Within phonons alone in r2SCAN, at 300 K, hexagonal CoGe in P-62m (spin-orbit: if heavy) is found to have a phonon-limited resistivity at 300 K in r2SCAN, with any correction for spin-orbit coupling of 6.44 μΩ cm and a mean free path of electrons at 300 K in r2SCAN, with any correction for spin-orbit coupling of 18.3 nm.

Within phonons alone in r2SCAN, at 300 K, trigonal MgZr2H6 in P-3m1 (spin-orbit: if heavy) is found to have a phonon-limited resistivity at 300 K in r2SCAN, with any correction for spin-orbit coupling of 25.13 μΩ cm and a mean free path of electrons at 300 K in r2SCAN, with any correction for spin-orbit coupling of 13.2 nm.

Within the Boltzmann equation for a metal (on r2SCAN's electron-phonon coupling, with PBEsol's spin-orbit correction), orthorhombic ScTe3 in Cmcm (spin-orbit: if heavy) is found to have a phonon-limited resistivity at 300 K in r2SCAN, with any correction for spin-orbit coupling of 23.43 μΩ cm, a phonon-limited resistivity at 300 K along the best direction of 14.72 μΩ cm, a ratio of the highest to the lowest resistivity by direction of 357.55, a mean free path of electrons at 300 K in r2SCAN, with any correction for spin-orbit coupling of 8.7 nm, a Drude lifetime of the electrons at 300 K in r2SCAN, with any correction for spin-orbit coupling of 6.2 fs and a resistivity at 300 K of a square wire 8 nm wide in r2SCAN, with any correction for spin-orbit coupling of 30.2 μΩ cm.

tetragonal Nb2N in I4_1/amd (spin-orbit: if heavy) was studied in phonons alone in r2SCAN, at 300 K, where its phonon-limited resistivity at 300 K in r2SCAN, with any correction for spin-orbit coupling equals 27.55 μΩ cm and its mean free path of electrons at 300 K in r2SCAN, with any correction for spin-orbit coupling equals 5.6 nm.